Simulation summary

La₂CuIrAs₂O₂ (space group P-4m2) by MACE-MPA-0 (machine-learned potential) => cell volume per atom 18 Å³ per atom
intermetallic BaRh₂In₂ (space group Fddd) by r²SCAN => −ε′/ε″ (633 nm) 0.17, solar-weighted absorptance of an optically thick sample 45 %, visible light transmission (VLT) through a 10 nm film 31 %, spectral extent of optical hyperbolicity 0.00 eV, ⟨ε2^inter⟩ (800–2500 nm) 36
manganese aluminum chromium selenide (MnAlCr₂Se₆) (space group R3) by r²SCAN => cell volume per atom 20 Å³ per atom
samarium molybdenum oxide (SmMoO₄) (space group C2/c) by r2SCAN+U => electron band mass 1.20 m₀
lithium zinc oxide (Li₆ZnO₄) (space group P4₂/nmc) by r2SCAN+rVV10 => cell volume per atom 9 Å³ per atom
Lu₂InGaC₂O₂ (space group P3m1) by HLE17 => calculated Eg 1.8 eV
YMg2Ag3 (space group P4/mmm) by r²SCAN => absorptive part of the interband relative permittivity at 0.5 eV 100, absorptive part of the interband relative permittivity at 0.75 eV 43, absorptive part of the interband relative permittivity at 1 eV 21, absorptive part of the interband relative permittivity at 1.25 eV 12, absorptive part of the interband relative permittivity at 1.5 eV 10, absorptive part of the interband relative permittivity at 2 eV 9.5
K2Hg2Bi (space group Immm) by r2SCAN+rVV10 => Hg–Hg nearest-neighbor distance 3.04 Å, nearest-neighbour bond length d(Hg–Bi) 3.16 Å, nearest-neighbour bond length d(K–Hg) 3.44 Å
intermetallic Mg₂HfIn₃ (space group Cmmm) by r²SCAN => elastic stiffness constant C44 46.2 GPa, elastic stiffness constant C55 49.4 GPa, elastic stiffness constant C66 41.3 GPa
bismuth indate (space group Pna2₁), hydrogen interstitial (Hᵢ) by HSE06 => (+/−) level relative to the valence band maximum 3.13 eV, (+/−) level's depth below the conduction band minimum 1.05 eV
intermetallic V₄WRu (space group P4/mmm) by r²SCAN (remark: metallic, and in good metals electrons carry most of the heat) => κe (Wiedemann–Franz, 300 K) 85 W/mK, Pugh's ratio B/G 2.80, speed of longitudinal sound waves 6.01 km/s, transverse elastic wave velocity vt 2.96 km/s, average acoustic velocity 3.32 km/s, Debye temperature 414 K, lower limit of lattice thermal conductivity 1.2 W/mK
Y₄CoSe₂S (space group P2/m) by r²SCAN => elastic shear modulus 45.8 GPa, Young's modulus 114 GPa, Poisson ratio (ν) 0.24, density ρ 5.39 g cm⁻³, hydrostatic bulk modulus 73.4 GPa, universal anisotropy factor AU 0.51
Y₄CNS₂ (space group P2/m), +1.6% (001) biaxial strain, out-of-plane dimension fixed by HSE06 => electronic density of states near the Fermi level (within about 0.2 eV) 0.198 states/eV per atom, strain energy per atom 8.204 meV per atom, average in-plane stress (tensile positive) 4.407 GPa
V2PdC (space group R-3m) by r²SCAN => abs(CQ) for Pd 69.3 MHz, highest zero-field quadrupole resonance frequency of the Pd nuclei 20.8 MHz, principal EFG component Vzz at the C site 0.10 ×10²¹ V/m², (Vxx − Vyy)/Vzz at the C site 0.00
CsTeSe₃ (space group P2₁/c), chlorine replacing selenium (Cl_Se), Wyck. 4e, frac. coords [0.35, 0.01, 0.71] by r2SCAN+rVV10 with HSE06 band edges (remark: further charges may be stable) => (+/−) level relative to the valence band maximum 0.30 eV, (+/−) level's depth below the conduction band minimum 1.00 eV
strontium yttrium silver selenide (SrYAgSe₃) (space group Cmcm), (100) biaxial strain, ε = +1.5% by r²SCAN => hole effective mass (harmonic mean over directions) 0.482 m₀, strain energy per atom 3.084 meV per atom, average in-plane stress (tensile positive) 1.303 GPa